Computed values

According to r2SCAN, NaAlTa(PO<sub>4</sub>)<sub>3</sub> (space group R3c) has an average net Bader charge per Na atom of 0.91 e, an average net Bader charge per Al atom of 2.64 e, an average net Bader charge per Ta atom of 3.16 e, an average net Bader charge per P atom of 3.92 e and an average net Bader charge per O atom of -1.54 e.

According to PBEsol+SOC, Fe<sub>2</sub>Ni<sub>9</sub>Pb (space group P4/mmm) has a density of states N(E) averaged over approximately E<sub>F</sub> ± 0.4 eV of 0.834 states/eV per atom, a maximum local spin moment of 2.846 Bohr magnetons and a max. abs. orbital moment on a single atom of 0.052 Bohr magnetons.

At the r2SCAN+rVV10 level, Na2TlGdI6 (space group C2) shows a principal component of the electric field gradient at the thallium site of -3.40 ×10²¹ V/m², an EFG asymmetry (Tl) of 0.33, a principal component of the electric field gradient at the gadolinium site of 0.42 ×10²¹ V/m², an EFG asymmetry (Gd) of 0.41, a Gd quadrupolar coupling constant C<sub>Q</sub> (absolute value) of 13.0 MHz and a highest-frequency Gd NQR line of 6.67 MHz.

At the r2SCAN level, Y<sub>2</sub>CoRuGa (space group Imm2) shows an electronic DOS at the Fermi energy of 0.64 per eV per atom.

As measured, unstrained Cu (Fm-3m) has a resistivity of 1.673 μΩ cm (DC). At the r2SCAN level, Cu (space group Fm-3m) (+2% uniaxial strain along [110], other dimensions held) shows an electron-phonon resistivity at 300 K of 2 μΩ-cm.

According to r2SCAN, MnPd<sub>5</sub>Au<sub>2</sub> (space group I4/mmm) has a magnetic moment per atom of 0.0 μB/atom.

At the TPSSh level, ZrTiSnS<sub>6</sub> (space group P3m1) shows a theoretical direct band gap of 1.188 eV.

According to r2SCAN, YRh<sub>2</sub>Si (space group P6<sub>3</sub>/mmc) has an electron-phonon resistivity at 300 K of 36 μΩ-cm.

According to the study of adsorption in HSE06 (starting from r2SCAN's structures), the (01-12) Ga<sub>2</sub>Hf<sub>5</sub>N<sub>3</sub> surface (space group R-3m) has an energy of adsorption of CO from the Heyd–Scuseria–Ernzerhof (HSE06) functional of -1.307 eV.

According to r2SCAN+SOC, ScNi<sub>15</sub>Zn<sub>4</sub> (space group P4/mmm) has a spin-only saturation magnetization μ₀M_s of 0.34 T.

According to phonons at Γ and the response to a field (r2SCAN), wurtz-stannite AgCd<sub>2</sub>GaS<sub>4</sub> has a static dielectric constant used in AMSET of 9.0 and an effective polar optical phonon energy of 35 meV.

At the HSE06+D3 level, Ca<sub>2</sub>Al<sub>2</sub>Se<sub>5</sub> (space group P-3m1) shows a volume per atom of 26 Å³/atom.

At the r2SCAN+rVV10 level, C<sub>2</sub>H<sub>5</sub>N<sub>9</sub>Te (space group P2<sub>1</sub>/c) shows an energy above hull (E<sub>hull</sub>) of 520 meV/atom, a cohesive energy E<sub>c</sub> of 3.94 eV atom⁻¹, a mass density of 2.32 g/cm3 and a DFT+SOC formation energy of 0.346 eV atom⁻¹.

According to r2SCAN, CaSc<sub>3</sub>Pt<sub>4</sub> (space group P4/mmm) has a Sc–Pt nearest-neighbor distance of 2.81 angstrom and a Ca–Pt nearest-neighbor distance of 2.95 angstrom.

At the r2SCAN level, Y<sub>2</sub>MnRh<sub>4</sub>P<sub>3</sub> (space group P-4m2) shows an elastic tensor component C<sub>11</sub> of 246 GPa, an elastic tensor component C<sub>12</sub> of 117 GPa, an elastic tensor component C<sub>13</sub> of 140 GPa, an elastic tensor component C<sub>33</sub> of 229 GPa, an elastic tensor component C<sub>44</sub> of 69.0 GPa and an elastic tensor component C<sub>66</sub> of 84.0 GPa.

According to r2SCAN+rVV10, KLiThS<sub>3</sub> (space group Cmcm) has a rigidity modulus of 19.4 GPa, a tensile modulus of 48.9 GPa, a Poisson's ratio ν of 0.26, a mass density of 4.11 g/cm3, an incompressibility K of 28.7 GPa and an elastic anisotropy (universal index) of 3.3.

According to r2SCAN, Au8Zn3In2 (space group Cmmm) has a mean interband ε″ (800–2500 nm) of 38.

At the r2SCAN shifted to the HSE06 gap level, Gd2UO6 (space group Immm) shows a zero-frequency electronic refractive index of 2.30, an optical dielectric constant of 5.27, a 589 nm refractive index of 2.39, a long-wavelength birefringence of 0.047, a birefringence at 589 nm of 0.051 and an Abbe number (ν<sub>d</sub>) of 17.

According to r2SCAN, ZnGa<sub>2</sub>GeN<sub>4</sub> (space group I-42m) (temperature: 300) has a r2SCAN Boltzmann-transport lattice thermal conductivity κ<sub>l</sub> along the best-conducting direction at 300 K of 91.89 W m-1 K-1, an isotropic average of the lattice thermal conductivity tensor at 300 K without isotopic disorder (phonon Boltzmann equation, r2SCAN meta-GGA) of 98.07 W m-1 K-1, a τ<sub>4ph</sub>⁻¹/τ<sub>tot</sub>⁻¹ for heat-carrying modes (r2SCAN-BTE, T = 300 K) of 3.4 %, a MFP below which phonons contribute 50% of κ<sub>lat</sub> at 300 K (r²SCAN, BTE) of 351.7 nm, a lattice thermal conductivity κ<sub>a</sub> at 300 K from r2SCAN BTE calculations of 86.96 W m-1 K-1 and a lattice thermal conductivity along the b axis at 300 K (BTE, r2SCAN) of 86.96 W m-1 K-1.

At the r2SCAN+D4 level, ZnSe2O5 (space group Pbcn) shows a mass density of 4.75 g/cm3 and a signed distance to the hull of all other phases (positive above) of -9 meV/atom.

At the r2SCAN+rVV10 level, Si:H glass (42 at.% H, ρ = 1.776 g/cm³) (remark: a learned potential made the glass; this method failed its lab check; its conductivities tend to be low) shows a k<sub>AF</sub> (T = 300 K) of 0.435 W m-1 K-1 and a thermal diffusivity κ/(ρc) at 300 K of 0.266 mm²/s.

At the r2SCAN level, Mg<sub>3</sub>Pd<sub>2</sub>CuIn<sub>3</sub> (space group P-62m) shows a principal component of the electric field gradient at the indium site of 8.43 ×10²¹ V/m², an EFG asymmetry (In) of 0.40, an In quadrupolar coupling constant C<sub>Q</sub> (absolute value) of 157 MHz and a highest-frequency In NQR line of 25.9 MHz.

At the r2SCAN level, BaBO<sub>2</sub>(OH) (space group P2<sub>1</sub>/c) shows a volume per atom of 14 Å³/atom.

According to r2SCAN+rVV10, erbium chloride (ErCl<sub>3</sub>) (space group C2/m) (at a temperature of 300 K) has a κ<sub>L</sub>,a of 1.6 W m-1 K-1, a κ<sub>L</sub>,b of 1.5 W m-1 K-1 and a LTC along the c-axis of 0.67 W m-1 K-1.

At the r2SCAN level, the (021) surface of Si16BC14N (space group Pmm2) (remark: may be polar) shows a surface formation energy of 3.5 J/m2.

According to r2SCAN with HSE06 band edges, a vacant O site in lead titanate (PbTiO<sub>3</sub>) (space group C2/c) (Wyckoff position 8f (0.1, 0.32, 0.42), at the chemical potential limit most favorable to the defect) (remark: further charges may be stable) has a ΔH<sub>f</sub> (E<sub>F</sub> = E<sub>VBM</sub> + E<sub>g</sub>/2) of 0.42 eV.

At the r2SCAN level, HfZr<sub>3</sub>Zn<sub>2</sub> (space group P4/mmm) shows a principal component of the electric field gradient at the zinc site of -1.46 ×10²¹ V/m², an EFG asymmetry (Zn) of 0.00, a Zn quadrupolar coupling constant C<sub>Q</sub> (absolute value) of 4.32 MHz and a highest-frequency Zn NQR line of 1.30 MHz.

According to r2SCAN, MnPt<sub>5</sub>As (space group P4/mmm) has a ρλ product along the least favorable axis of 14.3 ×10⁻¹⁶ Ω m² and a charge-current spin polarization P<sub>j</sub> of 36 %.

At the r2SCAN level, ScV<sub>2</sub>Ge (space group Cmcm) shows a mass density of 5.64 g/cm3, a signed distance to the hull of all other phases (positive above) of 49 meV/atom, a cohesive energy E<sub>c</sub> of 4.79 eV atom⁻¹ and a density of states at the Fermi energy of 0.67 per eV per atom.

According to r2SCAN with HSE06 band edges, N incorporated on the O sublattice in uranyl chloride (UO<sub>2</sub>Cl<sub>2</sub>) (space group Pnma) (4c site (0.33, 0.25, 0.29)) (remark: further charges may be stable) has a no. of unpaired e⁻ (charge +3) of 0.00, a no. of unpaired e⁻ (charge +2) of 1, a no. of unpaired e⁻ (charge 0) of 1 and a no. of unpaired e⁻ (charge -1) of 0.00.

According to r2SCAN+rVV10, C2H9GaN2 (space group Cc) has a formation energy from the elements of -0.1 eV atom⁻¹.

At the r2SCAN+rVV10 level, P2<sub>1</sub>2<sub>1</sub>2<sub>1</sub> BaGeO<sub>3</sub>(001) covered by F-43m BeTe(100) shows a work of separation (WoS) of 1.25 J/m2, a shortest interfacial contact distance of 1.52 angstrom and an interfacial dipole shift of 2.79 eV.